Simulation summary

Crystal & Space group & Functional & Result \\
\hline
Hg$_2$Cd$_2$MgS$_5$ & I$\bar{4}$m2, #119 & DFT-r2SCAN & conventional cell volume 501.1 Å³; number of formula units Z 2; volume per atom 25.05 Å³ \\
IrLaS$_3$ & Pnma, #62 & r2SCAN+rVV10 & conventional cell volume 388.4 Å³; number of atoms in the cell 20 \\
CdZn$_2$Mg$_3$S$_3$Se$_3$ & P31m, #157 & DFT-PBEsol & conventional cell volume 280.8 Å³; number of formula units Z 1 \\
IrBaSbO$_6$ & P312, #149 & MACE-MPA-0 (machine-learned potential) & conventional cell volume 146.2 Å³; number of atoms in the cell 9 \\
NiPt$_6$W & P4/mmm, #123 & EAM (force field) & conventional cell volume 118.8 Å³; number of atoms in the cell 8 \\
AlTlSe$_2$ & I4/mcm, #140 & DFT-PBE & conventional cell volume (16 atoms) 438.5 Å³ \\
ZnPbTe$_2$ & R$\bar{3}$m, #166 & DFT-PBEsol & conventional cell volume (hexagonal axes, 12 atoms) 329.9 Å³ \\
TiAg5 & P4/mmm & mBEEF & conventional cell volume 103.3 Å³; number of formula units Z 1 \\
RuSr$_2$H$_6$ & Fm$\bar{3}$m, #225 & DFT (LDA) & conventional cell volume (36 atoms) 411.7 Å³ \\
Al$_3$Be$_{17}$Co$_4$ & P$\bar{4}$m2, #115 & DFT-r2SCAN & conventional cell volume (24 atoms) 205.2 Å³ \\
In$_3$Na & Pm$\bar{3}$m, #221 & PET-MAD-S 1.6 (machine-learned potential) & conventional cell volume 100.5 Å³; number of formula units Z 1; volume per atom 25.12 Å³ \\
Al$_2$FeNiS$_5$ & C2/m, #12 & r2SCAN+rVV10 & conventional cell volume 2418 Å³; number of atoms in the cell 144; volume per atom 16.79 Å³ \\